Simulation summary

| compound | symmetry | method | harmonic heat capacity at 298 K by r2SCAN [J/(mol K)] |
|---|---|---|---|
| NaTl2ScF6 | Fm-3m, cubic | r²SCAN, harmonic, at constant volume | 225 |
| Sc7Sn3N2 | I4/mmm, tetragonal | r²SCAN, harmonic, at constant volume | 266 |
| Na2HfF6 | P-62m, hexagonal | r²SCAN, harmonic, at constant volume | 190.8 |
| Zr3AlC2 MAX phase | P6_3/mmc, hexagonal | r²SCAN, harmonic, at constant volume | 120.6 |